Simulation summary

crystal; space group; theory; remark; result
L21 Fe₂VSn; -; revPBE+D3; in its own antiferromagnetic order; magnetic moment 0.00 μB/formula unit
CaPdF₄; I4/mcm, tetragonal; DFT-HSE06; -; total spin moment 0.00 μB per formula unit
Nb₈Fe₁₅Ru; R3̄m, rhombohedral; DFT-r2SCAN; -; magnetic moment 34.77 μB per formula unit
CeZn₂; Imma, orthorhombic; DFT-PBE; -; magnetic moment 1.0 μB per formula unit
CrTiCN; P4/mmm; LAK; not the ground state; magnetic moment 2.77 μB/formula unit
MnAl₃BC₂; P6₃/mmc, hexagonal; DFT-PBE; another spin order may be lower; total magnetic moment 2.48 μB/formula unit
ZrRuGe; Ima2; DFT-r2SCAN; -; net magnetic moment 0.00 μB per formula unit
LiMgIn₂; I4/mmm, tetragonal; DFT-PBEsol; -; magnetic moment per formula unit 0.00 μB
Cs3KAu2Br2; P4/mmm; r2SCAN+rVV10; -; total spin moment per formula unit 0.00 μB
FeSnSi; I4/mmm; DFT-r2SCAN; another spin order may be lower; total spin moment 1.15 μB/formula unit
GaSiCN; I2₁2₁2₁, orthorhombic; DFT-r2SCAN; -; total magnetic moment per formula unit 0.00 μB
LiNi₂F₆; P4₂/mnm, tetragonal; DFT-r2SCAN; -; magnetic moment 0.00 μB/formula unit
scandium monoboride (ScB); R3̄m, rhombohedral; DFT-r2SCAN; the magnetic order is undecided; magnetic moment 0.00 μB per formula unit
Gd₂FeC₄; Ibam, orthorhombic; PBE+U; another spin order may be lower; total spin moment per formula unit 14.03 μB
BaAl₂Te₂Se₂; Cccm, orthorhombic; r2SCAN+rVV10; -; M_tot per f.u. 0.00 μ_B
NaCrTiS₄; Cm, monoclinic; DFT-PBEsol; other calculations of this phase find no net moment; magnetic moment 3.00 μB per formula unit
AsPO4; Cc; DFT-r2SCAN; -; total spin moment 0.00 μB/formula unit
Fe₇Pb₇F₃₄; C2/m, monoclinic; PBEsol+SOC; not the ground state; total magnetic moment 33.97 μB per formula unit
triclinic potassium gadolinium molybdate; -; DFT-r2SCAN; -; total magnetic moment 0.00 μB per formula unit
ScCo₂Ga₃; Cmcm, orthorhombic; DFT-r2SCAN; -; net moment 0.00 μB/formula unit
CsLi2Cl3; Imm2; DFT-r2SCAN; -; net moment 0.00 μB/formula unit
NaMn(OH)₄; P1̄, triclinic; r2SCAN+rVV10; -; net magnetic moment 0.00 μB/formula unit
Li₂ScPuS₄; P2/m, monoclinic; DFT-r2SCAN; -; net moment 5.00 μB/formula unit
RbCuScN₂; P4̄m2, tetragonal; DFT-PBE; another spin order may be lower; total magnetic moment per formula unit 0.63 μB
YbBeSn; P63mc; DFT-r2SCAN; -; net magnetic moment 0.00 μB/formula unit
Ta₈Nb₈InSe₆S; P4mm, tetragonal; r2SCAN+rVV10; -; total spin moment 0.00 μB/formula unit
Cu₄TiTe₄; I4̄2m, tetragonal; r2SCANh; -; total spin moment 0.00 μB per formula unit
TiAu₃Zn₂; P4/mmm, tetragonal; DFT-r2SCAN; other calculations of this phase find no net moment; magnetic moment 1.01 μB/formula unit
In₅Se; C2/m, monoclinic; DFT-r2SCAN; -; total magnetic moment 0.00 μB/formula unit
antifluorite Mg2Ge; Fm-3m; B3LYP; -; total spin moment 0.00 μB per formula unit
Li₄Ag₂CoO₄; P4₂/nmc, tetragonal; PBE+U; another spin order may be lower; total magnetic moment 3.00 μB/formula unit
Ba₂CuO₂I₂; I4/mmm, tetragonal; r2SCAN+rVV10; -; magnetic moment per formula unit 0.00 μB